Calculated properties

Task: estimate the DFT (r2SCAN) result for Nb2FeP [P21/m].
Answer: NN Fe–P separation 2.30 angstrom, NN Nb–Fe separation 2.54 angstrom and NN Nb–P separation 2.59 angstrom